DFT results

compound; space group; system; functional; result; measured
Co2CuPd6; P-6m2, #187; -; r²SCAN; "interband ε2 (0.5 eV) 90; interband ε2 (0.75 eV) 61; interband ε2 (1 eV) 44; interband ε2 (1.25 eV) 35; interband ε2 (1.5 eV) 27; interband ε2 (2 eV) 20"; -
ordered In0.75Al0.25N; Pmm2, #25; neutral vacancy on the Al sublattice, relative to the pure elements, supercell of 32 atoms; SevenNet-l3i5 (machine-learned potential); formation energy 8.7 eV; -
B6Hf2Ni21; Fm-3m, #225; -; r²SCAN; calculated band gap 0.0 eV; -
ordered Mg0.2Cd0.8S; R3m, #160; temperature: 300 K; r²SCAN+rVV10; "lattice thermal conductivity within one 100 nm grain (a) 5.3 W/(m K); lattice thermal conductivity within one 100 nm grain (b) 5.3 W/(m K); lattice thermal conductivity within one 100 nm grain (c) 2.4 W/(m K)"; -
Nb2O9ScSr3; P-3m1, #164; -; r²SCAN; "reflectance (450 nm) 10 %; reflectance (550 nm) 6 %; reflectance (633 nm) 4 %; reflectance (650 nm) 4 %"; -
BrI2Zr; Ama2, #40; -; r²SCAN+rVV10; resistivity times mean free path along worst axis 969 ×10⁻¹⁶ Ω m²; -
FrS2Sc; R-3m, #166; -; r²SCAN+rVV10 shifted to the HSE06 gap; "calculated onset above band gap 0.61 eV; onset of direct absorption at 10 per μm 3.34 eV; direct absorption at 589 nm 0.00 per μm; efficiency of an ideal solar cell 0.5 μm thick by direct absorption 2.7 %"; -
CdSnBr4; C2/m; -; HSE; calculated band gap 3.0 eV; -
ScSbSe; P4/nmm; -; rSCAN; density of states within about 0.2 eV of the Fermi level 0.424 states/eV per atom; -
AlBaCu; P213, #198; -; r²SCAN; "interband ε2 (3 eV) 8.5; interband ε2 (5 eV) 2.6"; -
Ca3In2Si3O12; Ia-3d; -; r²SCAN; "nearest neighbours (Si–O) 1.65 Å; nearest neighbours (In–O) 2.15 Å; nearest neighbours (Ca–O) 2.41 Å"; -
mercury selenide (HgSe); P63/m, #176; -; HSE; calculated band gap 0.3 eV; HgSe (F-43m): band gap 0.0 eV (zero-gap material)
KTaO3; Pm-3m; along: 1 0 0; r²SCAN; "ideal tensile strength along a cube axis 33.7 GPa; tensile strain at the peak stress 24 %"; -
Pd13S2; P-1; (010) surface; RPBE; surface energy 0.8 J/m2; -
MoN3Y; Ama2, #40; biaxial ε∥ = -1.5%, (010) plane; GGA-PBEsol; "lowest optical phonon at the zone centre (negative if imaginary) 86.48 cm⁻¹; mean electronic relative permittivity 8.594; long-wavelength refractive index (mean over directions) 2.932"; -
Ru2SnY3; P4/mmm, #123; -; r²SCAN; states at the Fermi level 0.40 per eV per atom; -